First-principles data

formula  space group  case  theory  result
tetragonal Hf2Ti3Co2Pd13  P4/mmm, No. 123  double counting: fixed, bands: pbesol, kelvin: 600  PBEsol+DMFT at 600 K with a fixed double counting  DMFT magnetic-ion character of the band-edge states (lesser of the two edge values, 0 if there is no gap or a broad band defines it) 0.00 %
orthorhombic Ca2HfH8  Imm2, No. 44  -  r2SCAN  effective electron mass in the c direction 0.92 m_0; electron effective mass along a 1.1 m_0; electron effective mass m_e* along the b direction 1.5 m_0
cubic BeZn3Se4  P-43m, No. 215  +3% uniaxial deformation along [001], cell otherwise fixed  r2SCAN  electron effective mass m* 0.15 m_0
orthorhombic PdGa  Pnma, No. 62  -  HSE06  mean density of states in a window of roughly ±0.2 eV centred on E_F 0.265 states/eV per atom
Y2NiAl4Si2  I4/mmm  -  r2SCAN  magnetic moment per atom 0.00 μB per atom
tetragonal Ba2AlMoO6  I4/mmm, No. 139  -  r2SCAN+U and HSE06  maximum polar LO phonon wavenumber 723 1/cm
tetragonal KBaOsO4  I4mm, No. 107  -  r2SCAN  ab-plane effective electron mass 0.56 m_0
Sr3HfGe2O9  P-3m1  -  HSE06  calculated minimum vertical gap between the valence and conduction bands 4.48 eV; calculated fundamental gap including spin–orbit effects 4.27 eV; calculated direct gap E_g,dir with spin-orbit coupling included 4.48 eV
tetragonal Ca2IrPd3Sb4  P-4m2, No. 115  -  r2SCAN  electron occupation of the 5d subshell per iridium atom 8.3; DOS-weighted average of E − E_F over occupied Ir 5d states -2.67 eV; electron occupation of the 4d subshell per palladium atom 9.4; DOS-weighted average of E − E_F over occupied Pd 4d states -3.56 eV; electron occupation of the 5s subshell per antimony atom 1.7; DOS-weighted average of E − E_F over occupied Sb 5s states -9.93 eV
tetragonal SrCaMnO4  I4mm, No. 107  neutral Mn on the Sr site, 28-atom simulation cell  PBEsol+DMFT  maximum long-time d-shell magnetic moment in the paramagnetic phase 4.856 Bohr magnetons; highest instantaneous on-site magnetic moment of the d electrons 4.870 Bohr magnetons
rhombohedral CaSnC2O6  R-3, No. 148  +3% equibiaxial strain in (0001)  PBEsol  energy relative to the unstrained structure 7.451 meV atom⁻¹; mean in-plane stress (negative in compression) 3.161 GPa
hexagonal Sc2CSe  P6_3/mmc, No. 194  -  r2SCAN  N(E_F) 0.051 per eV per atom
cubic Tm3Au3Sb4  I-43d, No. 220  -  r2SCAN  α_e 0.209; electron polaron binding energy E_p 2.6 meV; electron-polaron mass m_pol 0.28 m_0; hole Fröhlich coupling constant 0.346; binding energy of the hole polaron 4.3 meV; hole polaron effective mass 0.76 m_0
HgCdS2  P-4m2  -  r2SCAN+rVV10  electron occupation of the 5d subshell per mercury atom 10; Hg 5d-band center vs. VBM (occupied states) -6.25 eV; electron occupation of the 4d subshell per cadmium atom 10; Cd 4d-band center vs. VBM (occupied states) -7.85 eV; electron occupation of the 3p subshell per sulfur atom 5.1; S 3p-band center vs. VBM (occupied states) -2.38 eV
ordered crystalline InGaZnO4  P2/m, No. 10  interstitial Na (Na(i)) diffusion, q=+1  r2SCAN  energy barrier for migration along [0 1 0] 0.79 eV; upper-bound migration energy E_m parallel to the (0 0 1) plane 1.23 eV
monoclinic PdSeO3  P2_1/m, No. 11  H interstitial defect  the study of a defect in HSE06 (with r2SCAN+rVV10's lattice and size correction)  HSE06 defect acceptor level above the VBM 2.63 eV; HSE06 energy separation between the deepest defect level and the nearest band edge 1.22 eV; interstitial H donor level below the CBM (HSE06) 1.73 eV; HSE06 formation energy of H_i⁺ at the VBM (H2 gas reference) -0.27 eV